{"compound": "orthorhombic Ni(IO3)2·2H2O", "space_group": "No. 61", "method": "r²SCAN+rVV10", "monolayer ionization energy [eV]": 6.19, "χ (monolayer) [eV]": 3.18, "monolayer thickness t (top to bottom atomic plane) [angstrom]": 4.89, "stacking period per layer in the parent crystal [angstrom]": 5.99, "minimum interlayer atom–atom distance [angstrom]": 1.73}
{"compound": "GeTaF7", "space_group": "P21/m", "method": "r²SCAN+rVV10", "monolayer ionization energy [eV]": 8.19, "χ (monolayer) [eV]": 3.13, "monolayer thickness t (top to bottom atomic plane) [angstrom]": 3.56, "stacking period per layer in the parent crystal [angstrom]": 4.96, "minimum interlayer atom–atom distance [angstrom]": 2.76}
{"compound": "monoclinic Sn3S2Cl2", "space_group": "No. 12", "method": "r²SCAN+rVV10", "monolayer ionization energy [eV]": 5.64, "χ (monolayer) [eV]": 3.51, "monolayer thickness t (top to bottom atomic plane) [angstrom]": 3.96, "stacking period per layer in the parent crystal [angstrom]": 5.35, "minimum interlayer atom–atom distance [angstrom]": 3.32}